| compound | system | theory | remark | result |
|---|---|---|---|---|
| substitutional P on the Ge/Si site at the NiSi$_{0.5}$Ge$_{0.5}$(10$\bar{1}$)/Si$_{0.5}$Ge$_{0.5}$(111) interface | 1.88×10¹⁴ atoms/cm² | HSE06 | an idealized interface; the same calculation in r2SCAN failed its lab check | segregation energy (from the interior of Si0.5Ge0.5) -1.48 eV; segregation energy (from the interior of NiSi0.5Ge0.5) -0.73 eV; partition energy (inside NiSi0.5Ge0.5 less inside Si0.5Ge0.5) -0.75 eV; shift of the electron barrier (doped less clean) 0.06 eV |
| Te in place of Ge or Si at the interface of Si0.5Ge0.5 on Si(110) | 0.6×10¹⁴ per cm² | r²SCAN | the alloy is an ordered stand-in | segregation energy (from the interior of Si) -0.05 eV; segregation energy (from the interior of Si0.5Ge0.5) 0.02 eV |
| interfacial N_Si in the C49-TiSi$_{2}$(010)/Si(001) contact | 1.69×10¹⁴ atoms/cm² | r²SCAN | another sort of site lies lower; the contact is strongly strained; an idealized interface; this method failed its lab check | segregation energy (from the interior of Si) -2.61 eV; segregation energy (from the interior of C49-TiSi2) -2.50 eV; partition energy (inside C49-TiSi2 less inside Si) -0.11 eV |
| Sn_Ga at the Au(001)/GaAs(001) interface | 1.56×10¹⁴ atoms/cm² | r²SCAN | the reference site may not be converged; a lone dopant may differ; an idealized interface; this method failed its lab check on Si and Ge | segregation energy (from the interior of GaAs) -1.29 eV |
| Sn_Si substitutional impurity at the TiSi(111)∥Si(001) interface | 1.12×10¹⁴ atoms/cm² | r²SCAN | an idealized interface; this method failed its lab check | segregation energy (from the interior of Si) -0.54 eV; segregation energy (from the interior of TiSi) -1.79 eV; partition energy (inside TiSi less inside Si) 1.25 eV; shift of the electron barrier (doped less clean) -0.01 eV |
| germanium substituted for gallium or indium at the interface between In$_{0.5}$Ga$_{0.5}$P and the GaAs(001) substrate | 1.56×10¹⁴ atoms/cm² | HSE06 | - | segregation energy (from the interior of GaAs) -0.04 eV; segregation energy (from the interior of In0.5Ga0.5P) -0.10 eV; partition energy (inside In0.5Ga0.5P less inside GaAs) 0.06 eV |
| Cu as an interstitial at the interface of Si0.5Ge0.5 on Si(111) | 1.95×10¹⁴ per cm² | r²SCAN | another sort of site lies lower; the alloy is an ordered stand-in | segregation energy (from the interior of Si) 0.00 eV; segregation energy (from the interior of Si0.5Ge0.5) -0.25 eV; partition energy (inside Si0.5Ge0.5 less inside Si) 0.25 eV |
| Al_Si substitutional defect at the Si(110)-SiO$_{2}$ interface, abrupt-interface model | 1.59×10¹⁴ atoms/cm² | HSE06 | an idealized interface; this method failed its lab check | segregation energy (from the interior of Si) -0.66 eV |